First-principles data

Formula & Space group & Theory & Remark & Result \\
\hline
BeZnS₂ & No. 8 & r2SCAN & signs depend on the cell's orientation & Pockels coefficient r51 -0.40 pm/V; Pockels coefficient r21 0.27 pm/V; Pockels coefficient r62 0.27 pm/V; Pockels coefficient r13 -0.25 pm/V \\
CaBiGaB2O7 & Cmm2 & r2SCAN & signs depend on the cell's orientation & Pockels coefficient r51 -5.64 pm/V; Pockels coefficient r13 -2.68 pm/V; Pockels coefficient r42 0.89 pm/V; Pockels coefficient r23 0.64 pm/V; Pockels coefficient r33 -0.20 pm/V \\